Nb2WMo4 (R3m) by HSE06 (remark: doubtful: it includes the strain energy of another functional's geometry) → ΔH_f -0.10 eV atom⁻¹
GeAsSe (Pnna), carriers: electrons by HSE06 with spin-orbit coupling where it matters, at 300 K → n-type DOS effective mass m_d* at the HSE06 level 1.27 m0
YVO4 (I41/amd) by r²SCANh → unit cell dimension a 7.111 Å, c-axis lattice parameter 6.270 Å; vs experiment: a = 7.123, c = 6.292 Å (zircon type)
BaLu2O4 (Cmcm), (130) surface plane by r2SCAN → surface ionization potential 4.08 eV
Ta2Te2Se (P21/m) by r2SCAN → ρ 9.91 g cm⁻³, decomposition energy (negative if stable) 58 meV atom⁻¹, crystal binding energy relative to isolated atoms 5.12 eV atom⁻¹, electronic density of states at the Fermi level N(E_F) 0.42 per eV per atom
Ti2NbNi3Cu3Al3 (Imm2), at p = 10 GPa by r²SCAN+rVV10 → theoretical band gap 0.00 eV
AgMgRhF6 (P-31c) by r2SCAN → C11 103 GPa, C12 57.9 GPa, C13 44.4 GPa, C33 54.6 GPa, C44 17.0 GPa, C15 4.8 GPa
P63/mmc CaIn2P2(10-10) on Fm-3m NaBr(100) by r²SCAN+rVV10 → interface separation energy 0.29 J m-2, shortest interfacial contact distance 2.89 Å, interfacial dipole 1.08 eV
Y3Cu2In4 (C2/m) by r2SCAN → unscreened free-electron (Drude) plasma energy 3.45 eV, lowest principal unscreened plasma frequency 3.16 eV, lowest plasmon energy 12.48 eV, −ε′/ε″ (633 nm) 0.09, solar absorptance of an opaque sample 46 %, luminous transmittance of a 10 nm thick film 33 %
YLaAl4 (F-43m) by mBEEF → ΔH_f -0.54 eV atom⁻¹
C6H24Cl6N3Sb (P-1) by r²SCAN+rVV10 → density of states effective mass for electrons 9.6 m0, conduction band effective density of states N_c at 300 K 7.5e+20 cm⁻³, energy separation to the next conduction band 0.19 eV, m_h* 24 m0, effective hole mass for density of states calculations 11 m0, N_v at 300 K 8.9e+20 cm⁻³
RhPoAt (C2/m) by r²SCAN+rVV10 → theoretical energy band gap of an isolated layer 0.89 eV, theoretical minimum vertical band gap of the free-standing layer 1.05 eV, theoretical energy gap of an isolated layer including spin–orbit effects 0.14 eV